Calculated properties

formula, symmetry, functional, result
AgRuO3, Fd-3m, r2SCAN meta-GGA, magnetic moment 0.00 μB/atom
TlLuTe2, R-3m, HSE06 hybrid DFT, theoretical least direct gap 2.07 eV
Cu2PdWTe4, P-42m, r2SCAN meta-GGA, formation energy -0.17 eV/atom
PbReO4I, Pmn21, HSE06 hybrid DFT, theoretical band gap 2.96 eV